DFT results

Crystal	Symmetry	Case	Theory	Result
Co2NbW	P-3	-	r²SCAN	density 11.63 g/cm³; energy above competing phases 47 meV/atom; cohesive energy 5.98 eV/atom; states at Fermi level 0.51 per eV per atom
Rb3PtO2	Pnnm	-	r2SCAN+rVV10	Neel temperature 1.4 K; mean field temperature 3.8 K; Curie Weiss temperature -0.82 K; magnon bandwidth 2.1 meV; fastest magnon speed 1.2 km/s
Gd2O15W4	P21/c	-	r²SCAN	hole mass (along a) 5.2 m_e; hole mass (normal to the ab plane) 28 m_e
Hf2N2O	P1	nitrogen-site sulfur (S_N), 1a (0.5, 0.26, 0.03)	r2SCAN with HSE06 band edges	transition level above valence band (+1/-1) 2.92 eV
Pd3PtSr2	R-3m	-	r²SCAN	bulk modulus 100 GPa
P2Se6Sn2	P21/c	-	r2SCAN+rVV10	mean on site force constant (Sn) 43 N/m; mean on site force constant (P) 284 N/m; mean on site force constant (Se) 109 N/m
Ga9Pd2Yb3	Immm	-	r²SCAN	electrons per atom (filled shells, Yb 5d) 1.9; band centre from the Fermi level (filled shells, Yb 5d) -3.77 eV; electrons per atom (filled shells, Yb 4f) 13.7; band centre from the Fermi level (filled shells, Yb 4f) -0.28 eV; electrons per atom (filled shells, Pd 4d) 9.2; band centre from the Fermi level (filled shells, Pd 4d) -3.51 eV
Al2N3Y	Cmc21	absolute temperature 600 K	r²SCAN	lattice thermal conductivity within one 100 nm grain (a) 4.7 W/(m K); lattice thermal conductivity within one 100 nm grain (b) 4.7 W/(m K); lattice thermal conductivity within one 100 nm grain (c) 6.9 W/(m K)